Simulation summary

compound & symmetry & method & result \\
\hline
BaYPd$_{2}$P$_{2}$ & P-3m1 & r2SCAN & energy above hull 0.0 meV/atom; cohesive energy 4.78 eV/atom; states at Fermi level 0.22 per eV per atom; unenhanced Sommerfeld coefficient 3.18 mJ/(mol K²); density 6.45 g/cm³ \\
Ta$_{2}$CTe$_{2}$ & P-3m1 & r2SCAN+rVV10 & energy above hull 0.0 meV/atom; cohesive energy 6.44 eV/atom; states at Fermi level 0.17 per eV per atom; unenhanced Sommerfeld coefficient 2.05 mJ/(mol K²); density 10.59 g/cm³; formation energy with spin-orbit coupling -0.552 eV/atom \\
Ta4MoS8 & P-3m1 & r2SCAN+rVV10 & energy above hull 124 meV/atom; cohesive energy 6.01 eV/atom; states at Fermi level 0.45 per eV per atom; unenhanced Sommerfeld coefficient 13.8 mJ/(mol K²); density 7.65 g/cm³; formation energy with spin-orbit coupling -1.089 eV/atom \\
CuP2S6 & C2/c & r2SCAN & energy above hull 89 meV/atom; cohesive energy 3.32 eV/atom; states at Fermi level 0.46 per eV per atom; unenhanced Sommerfeld coefficient 9.81 mJ/(mol K²); density 2.75 g/cm³ \\
CrAu$_{3}$ & Pmmn & r2SCAN & energy above hull 6 meV/atom; cohesive energy 3.52 eV/atom; states at Fermi level 0.27 per eV per atom; unenhanced Sommerfeld coefficient 2.56 mJ/(mol K²); density 15.68 g/cm³; formation energy with spin-orbit coupling -0.095 eV/atom \\
Pt$_{15}$AlSn$_{4}$ & P4/mmm & r2SCAN & energy above hull 0.0 meV/atom; cohesive energy 5.55 eV/atom; states at Fermi level 0.31 per eV per atom; unenhanced Sommerfeld coefficient 14.8 mJ/(mol K²); density 17.8 g/cm³; formation energy with spin-orbit coupling -0.425 eV/atom \\
MgZr3Co2 & P4/mmm & r2SCAN & energy above hull 48 meV/atom; cohesive energy 4.88 eV/atom; states at Fermi level 0.55 per eV per atom; unenhanced Sommerfeld coefficient 7.86 mJ/(mol K²); density 6.22 g/cm³ \\
Pd$_{2}$ZnAl$_{2}$ & P-3m1 & r2SCAN & energy above hull 78 meV/atom; cohesive energy 4.04 eV/atom; states at Fermi level 0.32 per eV per atom; unenhanced Sommerfeld coefficient 3.75 mJ/(mol K²); density 6.95 g/cm³ \\
ScNbRu$_{2}$ & Fm-3m & r2SCAN & energy above hull 0.0 meV/atom; cohesive energy 6.36 eV/atom; states at Fermi level 0.13 per eV per atom; unenhanced Sommerfeld coefficient 1.20 mJ/(mol K²); density 8.87 g/cm³ \\
La2Au3ZnIn4 & P-4m2 & r2SCAN & energy above hull 22 meV/atom; cohesive energy 3.56 eV/atom; states at Fermi level 0.45 per eV per atom; unenhanced Sommerfeld coefficient 10.6 mJ/(mol K²); density 9.69 g/cm³; formation energy with spin-orbit coupling -0.661 eV/atom \\
SrCaPtZn & Amm2 & r2SCAN & energy above hull 23 meV/atom; cohesive energy 3.41 eV/atom; states at Fermi level 0.56 per eV per atom; unenhanced Sommerfeld coefficient 5.24 mJ/(mol K²); density 6.08 g/cm³; formation energy with spin-orbit coupling -0.627 eV/atom \\
Ba$_{8}$SrAu$_{4}$ & C2/m & r2SCAN & energy above hull 20 meV/atom; cohesive energy 2.95 eV/atom; states at Fermi level 0.80 per eV per atom; unenhanced Sommerfeld coefficient 24.6 mJ/(mol K²); density 5.02 g/cm³; formation energy with spin-orbit coupling -0.506 eV/atom \\
SrPt$_{3}$Zn$_{2}$ & P6/mmm & r2SCAN & energy above hull 0.0 meV/atom; cohesive energy 4.46 eV/atom; states at Fermi level 0.33 per eV per atom; unenhanced Sommerfeld coefficient 4.74 mJ/(mol K²); density 12.27 g/cm³; formation energy with spin-orbit coupling -0.799 eV/atom \\
CoPd$_{3}$ & I4/mmm & r2SCAN & energy above hull 37 meV/atom; cohesive energy 4.24 eV/atom; states at Fermi level 0.94 per eV per atom; unenhanced Sommerfeld coefficient 8.92 mJ/(mol K²); density 11.01 g/cm³ \\
V$_{2}$WS$_{6}$ & C2/m & r2SCAN+rVV10 & energy above hull 117 meV/atom; cohesive energy 4.98 eV/atom; states at Fermi level 0.23 per eV per atom; unenhanced Sommerfeld coefficient 4.95 mJ/(mol K²); density 4.90 g/cm³; formation energy with spin-orbit coupling -0.891 eV/atom \\
Sc4ZrCo & C2/m & r2SCAN & energy above hull 57 meV/atom; cohesive energy 4.48 eV/atom; states at Fermi level 0.88 per eV per atom; unenhanced Sommerfeld coefficient 12.48 mJ/(mol K²); density 4.26 g/cm³ \\
Sr$_{8}$MgPd$_{2}$ & C2/m & r2SCAN & energy above hull 81 meV/atom; cohesive energy 2.41 eV/atom; states at Fermi level 0.87 per eV per atom; unenhanced Sommerfeld coefficient 22.7 mJ/(mol K²); density 3.52 g/cm³ \\
MnNi$_{15}$Sb$_{4}$ & P4/mmm & r2SCAN & energy above hull 31 meV/atom; cohesive energy 4.27 eV/atom; states at Fermi level 0.69 per eV per atom; unenhanced Sommerfeld coefficient 32.4 mJ/(mol K²); density 9.59 g/cm³; formation energy with spin-orbit coupling -0.109 eV/atom \\
Zr$_{3}$Hg & Pm-3n & r2SCAN & energy above hull 0.0 meV/atom; cohesive energy 4.60 eV/atom; states at Fermi level 0.73 per eV per atom; unenhanced Sommerfeld coefficient 6.88 mJ/(mol K²); density 9.04 g/cm³; formation energy with spin-orbit coupling -0.263 eV/atom \\
YScPt$_{2}$ & P4/mmm & r2SCAN & energy above hull 64 meV/atom; cohesive energy 6.16 eV/atom; states at Fermi level 0.52 per eV per atom; unenhanced Sommerfeld coefficient 4.92 mJ/(mol K²); density 11.22 g/cm³; formation energy with spin-orbit coupling -1.246 eV/atom \\
BaPd$_{3}$Ga & Cm & r2SCAN & energy above hull 95 meV/atom; cohesive energy 4.04 eV/atom; states at Fermi level 0.37 per eV per atom; unenhanced Sommerfeld coefficient 4.40 mJ/(mol K²); density 8.50 g/cm³ \\
AgMnOTe & P4/nmm & r2SCAN & energy above hull 81 meV/atom; cohesive energy 3.75 eV/atom; states at Fermi level 0.22 per eV per atom; unenhanced Sommerfeld coefficient 2.12 mJ/(mol K²); density 6.40 g/cm³; formation energy with spin-orbit coupling -0.941 eV/atom \\
Cu$_{2}$PtAl & I-4m2 & r2SCAN & energy above hull 46 meV/atom; cohesive energy 4.77 eV/atom; states at Fermi level 0.32 per eV per atom; unenhanced Sommerfeld coefficient 2.96 mJ/(mol K²); density 11.16 g/cm³; formation energy with spin-orbit coupling -0.497 eV/atom \\
YTi$_{2}$Pt$_{2}$ & I4/mmm & r2SCAN & energy above hull 53 meV/atom; cohesive energy 5.94 eV/atom; states at Fermi level 0.76 per eV per atom; unenhanced Sommerfeld coefficient 8.90 mJ/(mol K²); density 9.64 g/cm³; formation energy with spin-orbit coupling -0.977 eV/atom \\
LaPtAg & Pmma & r2SCAN & energy above hull 67 meV/atom; cohesive energy 4.94 eV/atom; states at Fermi level 0.61 per eV per atom; unenhanced Sommerfeld coefficient 4.29 mJ/(mol K²); density 10.17 g/cm³; formation energy with spin-orbit coupling -0.758 eV/atom \\
Ca$_{2}$Rh$_{4}$AuSb$_{3}$ & P-4m2 & r2SCAN & energy above hull 76 meV/atom; cohesive energy 4.36 eV/atom; states at Fermi level 0.57 per eV per atom; unenhanced Sommerfeld coefficient 13.3 mJ/(mol K²); density 8.47 g/cm³; formation energy with spin-orbit coupling -0.663 eV/atom \\
Zr6IrN & P-1 & r2SCAN & energy above hull 74 meV/atom; cohesive energy 6.49 eV/atom; states at Fermi level 0.53 per eV per atom; unenhanced Sommerfeld coefficient 10.08 mJ/(mol K²); density 8.08 g/cm³; formation energy with spin-orbit coupling -0.732 eV/atom \\
CaLaIr4 & F-43m & r2SCAN & energy above hull 8 meV/atom; cohesive energy 6.41 eV/atom; states at Fermi level 1.06 per eV per atom; unenhanced Sommerfeld coefficient 15.00 mJ/(mol K²); density 14.19 g/cm³; formation energy with spin-orbit coupling -0.659 eV/atom \\
YSc$_{2}$Ag$_{6}$ & C2/m & r2SCAN & energy above hull 83 meV/atom; cohesive energy 3.48 eV/atom; states at Fermi level 0.45 per eV per atom; unenhanced Sommerfeld coefficient 9.63 mJ/(mol K²); density 7.76 g/cm³ \\
BaSrSn2Sb & Imm2 & r2SCAN+rVV10 & energy above hull 106 meV/atom; cohesive energy 3.58 eV/atom; states at Fermi level 0.36 per eV per atom; unenhanced Sommerfeld coefficient 4.25 mJ/(mol K²); density 5.41 g/cm³; formation energy with spin-orbit coupling -0.805 eV/atom \\
Sc$_{2}$Pt$_{2}$Sn & P4/mbm & r2SCAN & energy above hull 35 meV/atom; cohesive energy 5.69 eV/atom; states at Fermi level 0.51 per eV per atom; unenhanced Sommerfeld coefficient 6.00 mJ/(mol K²); density 10.46 g/cm³; formation energy with spin-orbit coupling -1.134 eV/atom \\
LaCu$_{4}$Ga$_{6}$ & P-6m2 & r2SCAN & energy above hull 55 meV/atom; cohesive energy 3.61 eV/atom; states at Fermi level 0.33 per eV per atom; unenhanced Sommerfeld coefficient 8.5 mJ/(mol K²); density 7.66 g/cm³ \\